Simulation summary

When orthorhombic Ta4V2Ni3Si3 (#38) is calculated with DFT-r2SCAN, the unit cell volume is 324.0 Å³ and the number of formula units Z is 2. We ran DFT-r2SCAN on NdSb5O12 (R-3m) and found that its volume of the unit cell (hexagonal axes, Z = 3) is 752.8 Å³ and its volume per atom is 13.94 Å³. We ran SevenNet-0 (machine-learned potential) on tetragonal ScGa2Al3 (#115) and found that its volume of the conventional unit cell is 110.4 Å³, its number of atoms in the cell is 6 and its volume per atom is 18.40 Å³. We ran r²SCAN+U on triclinic MgZn6V12O24 (#1) and found that its volume of the conventional unit cell (43 atoms) is 451.5 Å³. We ran DFT-PBEsol on Nb4Ni3Rh5 (Pm) and found that its unit-cell volume is 169.5 Å³ and its number of formula units Z is 1. When Au5Cu (P-3m1) is calculated with optB88-vdW, the cell volume (Z = 1) is 102.8 Å³. We ran WC on hexagonal LaCuP (#194) and found that its unit-cell volume (Z = 2) is 116.5 Å³. We ran DFT-PBEsol on tetragonal VW (#129) and found that its unit-cell volume (Z = 2) is 57.11 Å³. When rhombohedral Zn3InAlO6 (#160) is calculated with PET-OMat-S (machine-learned potential), the unit cell volume (hexagonal axes) is 393.6 Å³ and the number of formula units Z is 3. When tetragonal RuPt3 (#129) is calculated with BEEF-vdW, the unit cell volume is 123.3 Å³ and the number of atoms in the cell is 8. We ran DFT-PBE on GeC7 (P-43m) and found that its unit cell volume (8 atoms) is 57.94 Å³ and its volume per atom is 7.243 Å³. When Na3LiW4Mo2Se8 (P-1) is calculated with r²SCANh, the unit-cell volume is 363.4 Å³, the number of formula units Z is 1 and the volume per atom is 20.19 Å³. We ran DFT-r2SCAN on Sc4Sb2SiP (P-3m1) and found that its volume of the unit cell is 179.5 Å³, its number of atoms in the cell is 8 and its volume per atom is 22.44 Å³. When hexagonal YPd3Al2 (#191) is calculated with DFT-r2SCAN, the cell volume V (6 atoms) is 104.4 Å³. When tetragonal CuZn2Ga (#123) is calculated with DFT-PBEsol, the volume of the unit cell (4 atoms) is 56.03 Å³. When Li2ScAg2 (C2/m) is calculated with PET-OMAD-S (machine-learned potential), the volume of the conventional unit cell is 168.1 Å³ and the number of atoms in the cell is 10. We ran DFT-r2SCAN on orthorhombic K2Ni4Te3Se (#38) and found that its unit cell volume is 460.3 Å³, its number of atoms in the cell is 20 and its volume per atom is 23.01 Å³. We ran PBE+D3(BJ) on rhombohedral antimony telluride (#166) and found that its unit-cell volume (hexagonal axes) is 471.0 Å³ and its number of atoms in the cell is 15. When tetragonal BaSrZnN2 (#107) is calculated with DFT (LDA), the unit cell volume is 196.2 Å³ and the number of atoms in the cell is 10. We ran PET-OMat-S (machine-learned potential) on wurtzite mercury sulfide (#186) and found that its unit-cell volume is 108.1 Å³ and its number of formula units Z is 2. We ran r²SCAN+D3(BJ) on PbH3BrClF (Pnma) and found that its cell volume (Z = 4) is 588.4 Å³. We ran DFT-r2SCAN on orthorhombic Ti4Nb3Rh (#47) and found that its unit cell volume (8 atoms) is 133.0 Å³. We ran MACE-MPA-0 (machine-learned potential) on CrFe2Ni9 (P4/mmm) and found that its cell volume (Z = 1) is 134.4 Å³ and its volume per atom is 11.20 Å³. When tetragonal cobalt antimonate (#136) is calculated with vdW-DF2, the volume of the conventional unit cell (Z = 2) is 223.0 Å³. When monoclinic BaCaMn8As4 (#10) is calculated with DFT-PBEsol (remark: doubtful: the cells may be in different spin or electronic states, so their differences needn't come from the stated change), the unit cell volume (14 atoms) is 222.8 Å³. We ran r²SCAN+U on CuNi4O5 (C2/m) and found that its unit cell volume is 184.2 Å³ and its number of formula units Z is 2. We ran HSE06+D3 on monoclinic HfSe2S (#11) and found that its unit cell volume (Z = 2) is 168.7 Å³. When simmonsite (Na2LiAlF6) is calculated with PBE0, the volume of the unit cell is 211.4 Å³ and the number of atoms in the cell is 20. When monoclinic CsBr2 (#12) is calculated with SG4, the unit-cell volume (12 atoms) is 556.0 Å³ and the volume per atom is 46.33 Å³. We ran DFT-HSE06 on trigonal MgZn2N2 (#164) and found that its cell volume (5 atoms) is 54.65 Å³ and its volume per atom is 10.93 Å³. We ran DFT (LDA) on TiSnS4 (Imma) and found that its unit-cell volume (24 atoms) is 488.5 Å³ and its volume per atom is 20.36 Å³. We ran vdW-DF-cx on orthorhombic NbRuMo4 (#65) and found that its volume of the conventional unit cell (12 atoms) is 185.2 Å³.